First-principles data

| Crystal | Space group | experimental value | Theory | Remark | Result |
|---|---|---|---|---|---|
| DyNd3S8Tl4 | R-3m | - | r2SCAN+rVV10 | 4f levels left out | energy above the ground-state hull 4 meV atom⁻¹; crystal density 6.38 g/cm3; spin-orbit-corrected formation energy per atom -1.656 eV atom⁻¹ |
| C12H10N2O5 | P-1 | - | r2SCAN+rVV10 | - | energy above the ground-state hull 320 meV atom⁻¹; cohesive energy 5.08 eV atom⁻¹; crystal density 1.60 g/cm3 |
| As2Ca5O12Si | P2_12_12_1 | - | r2SCAN | - | energy above the ground-state hull 0.0 meV atom⁻¹; cohesive energy 5.54 eV atom⁻¹; crystal density 3.44 g/cm3 |
| C3CdKN3O3 | Pnma | density = 2.65 g/cm³ | r2SCAN | - | energy above the ground-state hull 63 meV atom⁻¹; cohesive energy 5.14 eV atom⁻¹; crystal density 2.73 g/cm3 |
| O3RhSr2 | Immm | - | r2SCAN | - | energy above the ground-state hull 14 meV atom⁻¹; cohesive energy 5.21 eV atom⁻¹; crystal density 6.02 g/cm3 |
| Al2Ba3HfO8 | P-3m1 | - | r2SCAN | - | energy above the ground-state hull 50 meV atom⁻¹; cohesive energy 6.36 eV atom⁻¹; crystal density 6.05 g/cm3; spin-orbit-corrected formation energy per atom -3.329 eV atom⁻¹ |
| FrS2Y | P6_3/mmc | - | r2SCAN+rVV10 | - | energy above the ground-state hull 0.0 meV atom⁻¹; crystal density 5.31 g/cm3; spin-orbit-corrected formation energy per atom -2.133 eV atom⁻¹ |
| C22H24CuN4O4 | P-1 | - | r2SCAN+rVV10 | - | energy above the ground-state hull 148 meV atom⁻¹; cohesive energy 4.95 eV atom⁻¹; crystal density 1.57 g/cm3 |
| Ca4CrN4 | Pnma | - | r2SCAN | - | energy above the ground-state hull 48 meV atom⁻¹; cohesive energy 4.49 eV atom⁻¹; crystal density 3.00 g/cm3 |
| B6Mg4O13 | I-43m | - | r2SCAN | - | energy above the ground-state hull 19 meV atom⁻¹; cohesive energy 6.29 eV atom⁻¹; crystal density 2.94 g/cm3 |
| TlAgZrCl6 | P-31c | - | r2SCAN+rVV10 | - | energy above the ground-state hull 42 meV atom⁻¹; cohesive energy 3.78 eV atom⁻¹; crystal density 3.89 g/cm3; spin-orbit-corrected formation energy per atom -1.601 eV atom⁻¹ |
| Cl3Mn | P-1 | - | r2SCAN+U+rVV10 | - | energy above the ground-state hull 0.0 meV atom⁻¹; crystal density 2.89 g/cm3 |
| C16H10N2OS | P-1 | - | r2SCAN+rVV10 | - | energy above the ground-state hull 316 meV atom⁻¹; cohesive energy 5.34 eV atom⁻¹; crystal density 1.46 g/cm3 |
| Ac2Se6Tl2Zr | C2/m | - | r2SCAN+rVV10 | - | energy above the ground-state hull 99 meV atom⁻¹; cohesive energy 4.71 eV atom⁻¹; crystal density 6.50 g/cm3; spin-orbit-corrected formation energy per atom -1.543 eV atom⁻¹ |
| C4H12Cl3N4O2Rh | P-1 | - | r2SCAN+rVV10 | - | energy above the ground-state hull 253 meV atom⁻¹; cohesive energy 4.00 eV atom⁻¹; crystal density 2.03 g/cm3 |
| Ba2CaCl2O2 | I4/mmm | - | r2SCAN | - | energy above the ground-state hull 29 meV atom⁻¹; cohesive energy 5.05 eV atom⁻¹; crystal density 4.38 g/cm3 |